DFT results

crystal	symmetry	method	result
AuLuY₂Zn₂	P3̄m1	LDA+U	cell volume 124.8 Å³; number of atoms in the cell 6; volume per atom 20.80 Å³
N₇P₄Rb	Pnma	r²SCAN	volume of the conventional unit cell 574.1 Å³; number of atoms in the cell 48; volume per atom 11.96 Å³
PS₂Sc₃	Immm	HSE	unit cell volume 214.5 Å³; number of formula units Z 2
CaCeNi4Al2	P-6m2	r²SCAN	cell volume 138.4 Å³; number of atoms in the cell 8
Br₄CsRb	C2/m	r²SCAN+SOC	unit cell volume 1062 Å³; number of formula units Z 4
Ga₂ScSrZn₂	P3̄m1	DFT-LDA	volume of the conventional unit cell (Z = 1) 117.5 Å³
MgCdSeTe	I212121	r²SCAN	unit cell volume 493.0 Å³; number of atoms in the cell 16
ordered Hf₀.₇₅Ti₀.₂₅O₂	Pm3̄m	r²SCAN+D3(BJ)	cell volume (12 atoms) 122.8 Å³
Mn₂Na₂O₇Sb₂	P3̄m1	PBE+U	conventional cell volume (13 atoms) 242.7 Å³
MgO₄V₂	Cm	r²SCAN+U	volume of the unit cell 298.5 Å³; number of atoms in the cell 28
AgS₄ScSn	Imma	GGA-PBEsol	volume of the unit cell 605.7 Å³; number of formula units Z 4; volume per atom 21.63 Å³
As₂Ba₂Ca	P2₁/c	r²SCAN+rVV10	volume of the conventional unit cell (20 atoms) 703.4 Å³; volume per atom 35.17 Å³
AgBiO₇V₂	C2	GGA-PBEsol	unit cell volume (22 atoms) 327.7 Å³; volume per atom 14.90 Å³
Al₂N₄SiZn	I4̄2m	r²SCAN	volume of the unit cell 165.1 Å³; number of formula units Z 2
Al₂MnPb₂Re	P4̄m2	GGA-PBEsol	cell volume 113.8 Å³; number of formula units Z 1
BCu₆Sn₂	Fm3̄m	GGA-PBEsol	unit-cell volume (36 atoms) 483.2 Å³